Computed values

Q: What does DFT-r2SCAN give for the (110) surface of Cu2HgGeS2Te2 [Fmm2] (8.7 Å film) (remark: doubtful: the cells may differ in a second way, such as a distortion that only some of them made, so their differences needn't come from the stated change)?
A: The surface energy is 0.45 J/m².

Q: What does DFT-r2SCAN give for a (711̄) slab of hafnium zirconium oxide HfZr₄O [C2/c, #15]?
A: The surface energy is 1.98 J/m².